Calculated properties

compound, space group, system, measured, theory, remark, result
LaSiBO5, P3121, -, -, DD-RSH-CAM with spin-orbit coupling, -, calculated lowest direct band-to-band transition energy minus band gap in DD-RSH-CAM 0.00 eV
La6Bi3PSe2, C2/m, -, -, MACE-MPA-0 (machine-learned potential), -, mean atomic volume 32 Å³/atom
AlY2Sc, P4/mmm, -, -, MS-B86bl, -, DOS within ~0.2 eV of E_F 1.147 states/eV per atom; mean carrier speed at the Fermi energy 2.393 10⁵ m/s
AlB2-type ScB2(0001) surface, P6/mmm, terminated by half a plane of Sc over 2 B, -, r2SCAN, -, outward relaxation of surface Sc atoms relative to the slab center -0.17 Å
γ0-Li2ZnSiO4, -, T/K = 600, -, r2SCAN, -, phonon thermal conductivity 4.5 W m-1 K-1; isotopically pure lattice thermal conductivity 4.6 W m-1 K-1; lattice thermal conductivity at a grain size of 100 nm 3.3 W m-1 K-1; thermal diffusivity of the lattice 1.3 mm²/s; constant-volume heat capacity 3.55 MJ/(m³ K); C_v-weighted anharmonic phonon linewidth as % of frequency 4.2
ScPd9Te2, P4/mmm, -, -, r2SCAN, -, absorption cross section per unit volume of a small sphere in water from 400 to 700 nm 15 μm²/μm³; absorption cross section per unit volume of a small sphere in water from 700 to 1350 nm 5.4 μm²/μm³
BaPd(IO3)4, P1, -, -, r2SCAN, -, energy above the ground-state hull 0.0 meV atom⁻¹; atomization energy per atom 3.24 eV/atom; ρ 5.15 g/cc; ΔH_f (incl. SOC) -0.714 eV/atom
Pr4Mg5Ge6, Cmc21, -, -, r2SCAN, -, stiffness matrix element C11 131 GPa; stiffness matrix element C12 39.0 GPa; stiffness matrix element C13 33.0 GPa; stiffness matrix element C22 122 GPa; stiffness matrix element C23 25.7 GPa; stiffness matrix element C33 124 GPa
Y3Rh2, I4/mcm, -, -, r2SCAN, -, DOS at the Fermi level 0.58 per eV per atom
Sc2NiIn, P4/mmm, -, -, PBEsol+DMFT, -, maximum dynamically screened moment of a d shell in the paramagnetic state 0.071 Bohr magnetons; maximum short-time (τ = 0) d-shell moment 1.008 Bohr magnetons; m*/m_band 1.097
Ti2ZrN3, I4/mmm, -, -, r2SCAN, without LO-TO splitting, highest phonon wavenumber at q = 0 (without LO–TO splitting) 602 cm^-1
Tl2Au4S3, Pmmn, -, -, r2SCAN, -, average volume of thallium atoms by Bader partitioning 28.9 Å^3; average volume of gold atoms by Bader partitioning 23.4 Å^3; average volume of sulfur atoms by Bader partitioning 23.4 Å^3
Ti3SnO7, P21/m, -, -, r2SCAN, -, energy above the ground-state hull 36 meV atom⁻¹; atomization energy per atom 6.32 eV/atom; ρ 4.71 g/cc; ΔH_f (incl. SOC) -2.938 eV/atom
SrY2Si3O10, P-1, p-type conduction, -, HSE06 + SOC, "The holes are so heavy that they may hop rather than move in bands, which the calculation assumes", thermopower at 300 K for a doping level of 1e+18 cm⁻³ 718 μV K⁻¹; thermopower at 300 K for a doping level of 1e+19 cm⁻³ 520 μV K⁻¹; thermopower at 300 K for a doping level of 1e+20 cm⁻³ 321 μV K⁻¹; thermopower at 300 K for a doping level of 1e+21 cm⁻³ 121 μV K⁻¹
Cs4RbAg3F12, I4/mmm, -, -, HSE06, -, calculated E_g (one spin channel) 2.22 eV
CsIO4, Pnma, -, density 4.259 g/cm³ (H0_4), r2SCAN, -, energy above the ground-state hull 108 meV atom⁻¹; atomization energy per atom 2.96 eV/atom; ρ 4.22 g/cc; ΔH_f (incl. SOC) -0.734 eV/atom
MnFe2Br8, C2/m, -, -, HSE06, -, calculated minimum vertical gap between the valence and conduction bands 2.60 eV
Na3ScCl6, R3, -, -, PBEsol+SOC, doubtful, directional harmonic mean hole mass ⟨1/m_h*⟩⁻¹ 1.620 m₀
Ca3Pd2Ga9, Immm, -, -, r2SCAN, -, zz component of the Pd electric-field-gradient tensor in its principal axis system -1.52 ×10²¹ V/m²; (V_xx − V_yy)/V_zz at the Pd site 0.18; modulus of the palladium nuclear quadrupole coupling e²Qq/h 24.3 MHz; highest ν_NQR(Pd) 7.24 MHz
ZnInGaSeS3, P1, -, -, r2SCAN, -, high-frequency relative permittivity 5.73; ε_ionic 3.38; refraction index 2.39; linear birefringence 0.030; electronic zero-frequency reflectivity R(0) 0.169; electronic part of the polarisability (α_el) 24.1 Å³ per formula unit
Ca4Au3As, I4/mmm, -, -, r2SCAN, "metallic, and in good metals electrons carry most of the heat", B/G ratio 2.12; longitudinal elastic wave velocity (v_l) 3.52 km/s; shear-wave speed c_s 1.90 km/s; mean sound speed 2.12 km/s; Debye temperature 220 K; minimum phonon thermal conductivity 0.50 W m-1 K-1
La3Ta2N6, I4/mmm, -, -, r2SCAN, -, ω_max 889 cm^-1; DOS-weighted average phonon frequency ω_av 303 cm^-1; Θ_D from the first moment of the phonon DOS 581 K; maximum phonon gap width Δω_max 26 cm^-1; ZPE 56.3 meV atom⁻¹; constant-volume specific heat capacity at 298 K 0.258 kJ/(kg K)
corundum-type In2O3, -, sulfur substitutional on oxygen, -, r²SCAN with HSE06 band edges, further charges may be stable, charge-state transition level (4+/2+) under the CBM 1.66 eV; charge-state transition level (2+/0) referenced to the VBM 1.31 eV; charge-state transition level (2+/0) under the CBM 1.43 eV
Na2CdThS4, P2/m, -, -, r²SCAN shifted to the HSE06 gap, -, static index of refraction (electronic only) 2.30; high-frequency relative permittivity 5.28; 589 nm refractive index 2.42; long-wavelength birefringence 0.127; Δn(589 nm) 0.156; Abbe number V_d 14
C15H12ClNO2, C2, -, -, r²SCAN+rVV10 shifted to the HSE06 gap, -, optical absorption edge at 1 μm⁻¹ (direct transitions only) 4.77 eV; calculated absorption onset relative to the band gap 0.07 eV; optical absorption edge at 10 μm⁻¹ (direct transitions only) 4.89 eV; direct-transition absorption coefficient α(589 nm) 0.00 per μm; maximum theoretical PV efficiency for a 0.5-micrometer-thick absorber (direct absorption only) 0.0 %
HfZr2Ge2, P4/mbm, -, -, r2SCAN, "metallic, and in good metals electrons carry most of the heat", B/G ratio 1.51; longitudinal elastic wave velocity (v_l) 5.38 km/s; shear-wave speed c_s 3.19 km/s; mean sound speed 3.53 km/s; Debye temperature 392 K; minimum phonon thermal conductivity 0.91 W m-1 K-1
Sn3S4, R-3m, electrons, -, r²SCAN + SOC, "The undoped crystal's own electrons and holes change the coefficient by 10 μV/K or more up to 10²¹ per cm³ at 300 K, up to 10²¹ at 600 K and up to 10²¹ at 900 K, and the second set's often at heavier doping and lower temperature too. Those values, of which some even have their sign reversed, hang on the overlap, and on giving electrons and holes the same relaxation time. r2SCAN can close a real gap. HSE06 gives these bands no gap", thermopower at 300 K for a doping level of 1e+18 cm⁻³ 13 μV K⁻¹; thermopower at 300 K for a doping level of 1e+19 cm⁻³ 12 μV K⁻¹; thermopower at 300 K for a doping level of 1e+20 cm⁻³ 10 μV K⁻¹; thermopower at 300 K for a doping level of 1e+21 cm⁻³ -8 μV K⁻¹
FrTaBr6, C2/c, -, -, r²SCAN+rVV10, -, mean Bader effective charge Q_B of Fr 0.88 e; mean Bader effective charge Q_B of Ta 2.33 e; mean Bader effective charge Q_B of Br -0.53 e
Ag2WBr6, R-3, -, -, rev-vdW-DF2, -, mean atomic volume 27 Å³/atom
Y4C5(010) [Pbam] deposited on NbPd3(101) [I4/mmm], -, -, -, r²SCAN+rVV10, -, work of separation (WoS) 4.23 J/m²; shortest interfacial contact distance 2.01 Å; work function difference (Y4C5 minus NbPd3) -0.88 eV
"melt-quenched amorphous AlMgCaON (29.7 at.% Al, 11.2 at.% Mg, 7.8 at.% Ca, 27.2 at.% O and 24.1 at.% N)", -, -, -, r²SCAN+rVV10, a learned potential made the glass, mass density 2.976 g/cc; elastic modulus 155 GPa; average cation coordination number 4.46; bond length (mean) 2.022 Å; formation energy relative to the pure elements -2.22 eV/atom
Sc2PtAg, P4/mmm, -, -, MACE-MPA-0 (machine-learned potential), -, mean atomic volume 19 Å³/atom